Compound	Space group	Case	Functional	Result
MnSbS2Br	C2/m	-	r2SCAN+rVV10	hole density of states mass 2.0 m_e; effective density of valence states at 300 K 6.8e+19 per cm³; distance to the next valence band of its spin 0.15 eV
vanadium iron germanide V4FeGe3	I4/mcm	-	r2SCAN + spin-orbit coupling	orbital moments (spins along c, V) -0.018 μB; orbital moments (spins along a, V) -0.017 μB
Ca4Rh7Sn6	Im-3m	-	r2SCAN	unscreened plasma energy of free electrons 2.87 eV; lowest plasmon 14.15 eV; plasmonic quality −ε1/ε2 at 633 nm 0.03; sunlight absorbed by an opaque piece 42 %; daylight through a 10 nm film 24 %; mean interband ε2 from 800 to 2500 nm 42
Zn2SnGeP4	I-4	temperature: 300, grain: 20, mass of: Sn, mass: 72.6	Boltzmann equation in the hybrid HSE06, with Sn's mass set to 72.6	share of the lattice thermal conductivity that is tunnelling between modes at 300 K by the Boltzmann equation in HSE06, with one element's mass changed 0.36 %; share of the heat-carrying phonons' scattering that is by four-phonon collisions at 300 K by the Boltzmann equation in HSE06, with one element's mass changed 9.2 %; free path beyond which half of the heat is carried at 300 K by the Boltzmann equation in HSE06, with one element's mass changed 486.9 nm; lattice thermal conductivity along a at 300 K by the Boltzmann equation in HSE06, with one element's mass changed 35.00 W/(m K); lattice thermal conductivity along b at 300 K by the Boltzmann equation in HSE06, with one element's mass changed 35.00 W/(m K); lattice thermal conductivity along c at 300 K by the Boltzmann equation in HSE06, with one element's mass changed 35.04 W/(m K)
intermetallic Y2PtAgAl4	Amm2	-	r2SCAN	states at the Fermi level per eV per atom of its element (Y 4d) 0.51; states at the Fermi level per eV per atom of its element (Pt 5d) 0.11; states at the Fermi level per eV per atom of its element (Ag 4d) 0.043; states at the Fermi level per eV per atom of its element (Al 3p) 0.18
cesium actinium plutonium oxide Cs2AcPu3O12	C2/m	-	r2SCAN+U	energy above hull 9 meV/atom; density 7.36 g/cm³
Ni5Pd3	P4/mmm	-	PBEsol	resistivity at 300 K 4.0 μΩ cm
GaAs/AlAs0.625P0.25Sb0.125 heterojunction, (001) orientation, at the in-plane lattice constant of GaAs	-	-	HSE06 + spin-orbit coupling	electron barrier from the first layer into the second -0.020 eV; hole barrier from the first layer into the second 0.388 eV; calculated first layer's gap 1.304 eV; calculated second layer's gap 1.673 eV
intermetallic Sc6MnNi	Pnma	-	r2SCAN	volume 21.2 Å³ per atom
titanium chromium bismuth antimonide Ti10CrBi4Sb	I422	-	r2SCAN	bulk modulus 103 GPa
hexagonal GaS(0001)/tetragonal MgF2(100)	-	-	r2SCAN+rVV10 with HSE06 band edges	valence offset (film less substrate) 5.48 eV; conduction offset (film less substrate) -1.88 eV
rubidium silver chromium iodide Rb2AgCrI6	P-3m1	-	PBEsol+DMFT	largest lasting moment of a d shell in the paramagnet 3.383 μB; largest instantaneous moment of a d shell 3.561 μB
YHf3Rh4	R-3m	-	r2SCAN	states at the Fermi level 0.44 per eV per atom
intermetallic ZrBe	Cmcm	-	r2SCAN	volume 16.2 Å³ per atom
InSeS	P21/c	n-type carriers	r2SCAN + spin-orbit coupling	Seebeck coefficient at 300 K (doping 1e+18 per cm³) -496 μV/K; Seebeck coefficient at 300 K (doping 1e+19 per cm³) -300 μV/K; Seebeck coefficient at 300 K (doping 1e+20 per cm³) -127 μV/K; Seebeck coefficient at 300 K (doping 1e+21 per cm³) -25 μV/K
intermetallic NiTi(1 0 0) slab	P21/m	d_slab = 5.6 Å	r2SCAN	work function 3.09 eV